Computed values

According to DD-RSH-CAM, an aluminum substitutional on magnesium (Al$_{\mathrm{Mg}}$) in Mg2 S3 Sr1 (space group P$\bar{3}$m1, #164) (remark: further charges may be stable) has a (+/0) charge transition level above the VBM of 3.60 eV, a donor ionization energy (+/0) of 0.59 eV, an acceptor ionization energy (0/−) of 3.63 eV and a (0/−) charge transition level below the CBM of 0.56 eV. At the HSE06 level, a beryllium–vacancy defect pair (Be$_{\mathrm{Ga}}$–Va$_{\mathrm{Ga}}$) in GaN (gallium mononitride) (remark: Be_Ga–v_Ga(+1) can rearrange into a lower defect; the host may rearrange around Be_Ga–v_Ga(+1); Be_Ga–v_Ga(0) can rearrange into a lower defect; Be_Ga–v_Ga can rearrange into a lower defect) shows a (+/0) charge transition level above the VBM of 0.60 eV and a donor ionization energy (+/0) of 2.60 eV. At the r2SCAN with HSE06 band edges level, interstitial fluorine (F$_{\mathrm{i}}$) in Al1 F6 Ga1 (space group R$\bar{3}$, #148) shows a (+/0) charge transition level above the VBM of 1.45 eV, a donor ionization energy (+/0) of 7.48 eV, an acceptor ionization energy (0/−) of 4.22 eV and a (0/−) charge transition level below the CBM of 4.70 eV. According to HSE06, a samarium substitutional on strontium (Sm$_{\mathrm{Sr}}$) in S4 Sc2 Sr1 (space group Pnma, #62) (remark: 4f levels left out) has a (+/0) charge transition level above the VBM of 2.30 eV and a donor ionization energy (+/0) of 0.03 eV.